Calculated properties

According to r²SCAN, MgZnGe2P4 in I-4 has a unit cell volume of 335.8 Å³ and a number of formula units Z of 2.
At the WC level, HgCu2SbS4 in I-42m shows a unit cell volume (Z = 2) of 345.3 Å³.
At the r²SCAN level, MoBe$_{12}$ in #139 shows a unit cell volume of 218.1 Å³, a number of formula units Z of 2 and a volume per atom of 8.390 Å³.
At the r²SCAN level, V$_{4}$CrCo in #123 shows a unit cell volume of 73.70 Å³ and a number of atoms in the cell of 6.